Formula; Space group; Method; Result
Ca₈GaAl₂; C2/m; r²SCAN; "stiffness matrix element C44 27.8 GPa; stiffness matrix element C55 12.8 GPa; stiffness matrix element C66 24.7 GPa; stiffness matrix element C15 -6.1 GPa; stiffness matrix element C25 1.4 GPa; stiffness matrix element C35 1.0 GPa"
Co₃Si₄; C2/m; r²SCAN; "stiffness matrix element C11 310 GPa; stiffness matrix element C12 117 GPa; stiffness matrix element C13 96.6 GPa; stiffness matrix element C22 255 GPa; stiffness matrix element C23 136 GPa; stiffness matrix element C33 300 GPa"
MnSnVF₆; P3̄1c; r2SCAN+U; "stiffness matrix element C11 103 GPa; stiffness matrix element C12 66.7 GPa; stiffness matrix element C13 61.5 GPa; stiffness matrix element C33 66.9 GPa; stiffness matrix element C44 29.0 GPa; stiffness matrix element C15 5.7 GPa"
NiGa₂MoO₆; C2/c; r2SCAN+U; "stiffness matrix element C44 78.5 GPa; stiffness matrix element C55 62.8 GPa; stiffness matrix element C66 54.3 GPa; stiffness matrix element C15 -1.3 GPa; stiffness matrix element C25 13.7 GPa; stiffness matrix element C35 -12.0 GPa"
m-zirconium oxide; -; r²SCAN; stiffness matrix element C46 -9.8 GPa
CsSb₂F₁₁; P2₁/c; r²SCAN; stiffness matrix element C46 -0.7 GPa
CoAl3; P42/mnm; r²SCAN; "stiffness matrix element C11 247 GPa; stiffness matrix element C12 60.2 GPa; stiffness matrix element C13 83.1 GPa; stiffness matrix element C33 155 GPa; stiffness matrix element C44 101 GPa; stiffness matrix element C66 73.6 GPa"
Y2AuZn3Ga4; P-4m2; r²SCAN; "stiffness matrix element C11 140 GPa; stiffness matrix element C12 50.6 GPa; stiffness matrix element C13 76.4 GPa; stiffness matrix element C33 147 GPa; stiffness matrix element C44 46.3 GPa; stiffness matrix element C66 43.8 GPa"